With PET-MAD-S 1.6 (machine-learned potential), we obtain for In2 La3 Zn1 (P4/mmm) ((001) plane strained biaxially by +2.25%, remaining dimensions unchanged) a lowest Γ-point phonon frequency excluding acoustic modes (imaginary reported as negative) of 42.98 cm^-1.
With PBEsol, we obtain for Mo1 Zn3 (Pmm2) a N(E) within ~0.2 eV of EF of 0.383 states/eV per atom, an avg. Fermi velocity vF of 4.375 10⁵ m/s, a GH of 31.86 GPa, a modulus of elasticity (Hill average) of 88.58 GPa, a direction-averaged Drude plasma frequency of 3.969 eV and a ρ0λ averaged over transport directions of 16.09 10⁻¹⁶ Ω m².
With optPBE-vdW, we obtain for Pb2 Si3 Sn3 (P3m1) a theoretical E_gap of 0.00 eV.
Calculations on Al3 Ga1 (Cmmm) with SCAN+rVV10 (remark: doubtful) yield an avg. Fermi velocity vF of 12.24 10⁵ m/s.